A native oxygen interstitial in β-Ca$_{2}$SiO$_{4}$ was studied in r²SCAN with HSE06 band edges (remark: further charges may be stable), where its ZPL of the conduction-band-to-defect transition (initial charge state -1) equals 3.58 eV, its Franck-Condon shift d$_{FC}$ for capture of an electron by a center of charge -1 equals 1.77 eV, its average phonon energy for electron capture in charge state -1 equals 75 meV, its lower bound on the HR factor for electron capture at charge -1 equals 23.6, its classical activation energy for non-radiative electron capture by a centre of charge -1 equals 0.46 eV and its luminescence band maximum for radiative capture of an electron by the defect with charge -1 equals 1.81 eV.
HoLiS$_{2}$ (space group No. 166) was studied in DFT-r2SCAN, where its total (electronic + ionic) dielectric constant equals 18.4.
Within DFT-r2SCAN, the (110) surface plane of Sn$_{4}$In$_{3}$Pt$_{3}$ (space group No. 229) is found to have a surface energy per unit area of 0.59 J/m2.
PaCoTlS$_{3}$ (space group No. 63) was studied in DFT-r2SCAN, where its average Tl vibrational frequency ω$_{av}$ equals 36 cm^-1, its average Co vibrational frequency ω$_{av}$ equals 158 cm^-1, its average Pa vibrational frequency ω$_{av}$ equals 99 cm^-1 and its average S vibrational frequency ω$_{av}$ equals 230 cm^-1.
Within r²SCAN+U, SrCrF5 (space group C2/c) is found to have a Weiss temperature of -10 K. Experimentally, SrCrF5 (phase not stated) has a Curie-Weiss temperature of -18 K (magnetic susceptibility).
Within DFT-r2SCAN, Ru$_{7}$U$_{4}$Ge$_{6}$ (space group No. 229) is found to have a mean atomic volume of 17.1 Å³/atom.
Sn (101) (I4$_{1}$/amd) on Y$_{2}$SiO$_{5}$ (20$\bar{1}$) (C2/c) was studied in r²SCAN+rVV10 with HSE06 band edges (remark: this method failed a lab check: a barrier's change between two metals on one substrate), where its n-type Schottky barrier equals 2.17 eV and its p-type Schottky barrier equals 4.39 eV.
orthorhombic Na2CoGeO4 (space group Pmn21) was studied in r²SCAN+U, where its average Na vibrational frequency ω$_{av}$ equals 219 cm^-1, its average Co vibrational frequency ω$_{av}$ equals 202 cm^-1, its average Ge vibrational frequency ω$_{av}$ equals 292 cm^-1 and its average O vibrational frequency ω$_{av}$ equals 447 cm^-1.